Calculations on the cesium bismuth aluminum fluoride CsBiAlF₇ (P3, No. 143) with r²SCAN yield a volume of the conventional unit cell (Z = 1) of 180.1 Å³.
Calculations on Ba3Sr3As2PBr3 (Cm) with PBEsol+D3(BJ) yield a conventional cell volume (Z = 2) of 775.7 Å³ and a volume per atom of 32.32 Å³.
Calculations on the barium zinc oxide Ba₂ZnO₃ (C2/c, No. 15) with MACE-MPA-0 (machine-learned potential) yield a conventional cell volume of 879.8 Å³, a number of atoms in the cell of 48 and a volume per atom of 18.33 Å³.
Calculations on PtZnGa intermetallic (Pnma, No. 62) with MS2 yield a unit cell volume of 178.1 Å³, a number of formula units Z of 4 and a volume per atom of 14.84 Å³.